Calculated properties

We ran r2SCAN+rVV10 on La4SrAs5 (space group #71) and found that its avg. Im ε_inter for λ from 800 to 2500 nm is 7.3.
When Sn2Pd4Ba (space group #140) is calculated with DFT (r2SCAN), the free-carrier plasma frequency is 3.90 eV, the rms Fermi velocity ⟨v_F²⟩^(1/2) is 5.14 ×10⁵ m/s, the ρ0 × λ is 18.1 ×10⁻¹⁶ Ω m², the lowest plasma frequency ωp is 3.76 eV, the largest intraband plasma frequency is 4.17 eV and the ρλ along the most favorable axis is 14.6 ×10⁻¹⁶ Ω m².
When P63/mmc Ti(10-11) on R-3m MgB9N(0001) is calculated with r2SCAN+rVV10, the minimum interfacial distance is 2.18 Å and the dipole potential step across the interface is 0.26 eV.
We ran PET-OMat-S (machine-learned potential) on Heusler InCu2Lu and found that its enthalpy of formation is -0.32 eV/atom.